Computed values

## 4H-Ag [P63/mmc], +1.2% uniaxial strain along [11-20]
MACE-MPA-0 (machine-learned potential) results
E_strained − E_unstrained: 0.542 meV/atom
stress along the uniaxial loading direction (positive for tension): 0.769 GPa

## Mg2Sc2MoWO8 [C2/m], -0.75% uniaxial strain along [010]
PET-OMat-S (machine-learned potential) results
remark: not the ground state; doubtful: it relaxed to a cell whose proportions differ from the given one's by over 8%
E_strained − E_unstrained: 0.411 meV/atom
stress along the uniaxial loading direction (positive for tension): -1.441 GPa

## AgK2O4Sb [#82], (001) in-plane biaxial strain of -2%
r²SCAN+SOC results
E_strained − E_unstrained: 2.914 meV/atom
average in-plane stress (tensile positive): -1.128 GPa